Calculated properties

Compound  Space group  System  Theory  Result
(100)-oriented Ti2RhSi2 surface  No. 127  6.1 Å film  hybrid DFT (HSE06)  density of states N(E) averaged over approximately EF ± 0.2 eV 0.555 states/eV per atom
Sc4Ni3In  No. 166  on the lattice of Sc4Pd3In  DFT (r2SCAN)  density of states N(E) averaged over approximately EF ± 0.2 eV 0.657 states/eV per atom; G_Hill 29.82 GPa; E_Hill 77.73 GPa; elastic stiffness c11 105.9 GPa; elastic stiffness c12 56.71 GPa; elastic stiffness c13 39.10 GPa